Calculated properties

TiTa3S8 [#164] / r2SCAN meta-GGA / cell volume: 245.0 Å³ / number of atoms in the cell: 12
Nb2Mo2Se7Te [#6] / GFN1-xTB (tight binding) (remark: doubtful: it relaxed to a cell whose proportions differ from the given one's by over 8%) / conventional cell volume: 225.2 Å³ / number of formula units Z: 1
Sc4Te2Se [R-3m] / DFT (PBEsol) / cell volume V (hexagonal axes, Z = 3): 492.4 Å³
CsNiGe4As6Te18 [P-3m1] / r2SCAN+rVV10 / volume of the unit cell: 1096 Å³ / number of formula units Z: 1 / volume per atom: 36.54 Å³
K2NiP2 [#63] / r2SCAN+rVV10 / volume of the unit cell (20 atoms): 476.4 Å³ / volume per atom: 23.82 Å³
Sr10Ce2Cu3O6N6 [Immm] / r2SCAN meta-GGA / volume of the conventional unit cell (54 atoms): 934.7 Å³
Zr2O [#164] / HSE06 hybrid DFT / cell volume V (3 atoms): 47.68 Å³
LiBaP [#194] / DFT (PBE) / volume of the conventional unit cell: 153.8 Å³ / number of formula units Z: 2 / volume per atom: 25.64 Å³
Rh [Fm-3m] / PET-MAD-S 1.6 (machine-learned potential) / volume of the conventional unit cell (4 atoms): 55.01 Å³
Ag7AuCuSn2 [#8] / PET-OMat-S (machine-learned potential) / cell volume (22 atoms): 404.8 Å³ / volume per atom: 18.40 Å³
InAlGa2As4 [Amm2] / HSE06 hybrid DFT / unit-cell volume: 388.4 Å³ / number of atoms in the cell: 16 / volume per atom: 24.27 Å³
SnSSe [#156] / PBE+D3(BJ) / unit-cell volume: 144.4 Å³ / number of formula units Z: 2
RuAsSe [#14] / DFT (PBEsol) / volume of the conventional unit cell: 207.5 Å³ / number of atoms in the cell: 12
SrGe2Te3 [#164] / rVV10+SOC / unit cell volume (6 atoms): 189.7 Å³
Ta5V [#10] / HSE06 hybrid DFT / unit-cell volume (Z = 1): 104.3 Å³ / volume per atom: 17.38 Å³
W3Zn2CdIn6 [Fmmm] / PET-OMAD-S (machine-learned potential) / conventional cell volume: 864.8 Å³ / number of atoms in the cell: 48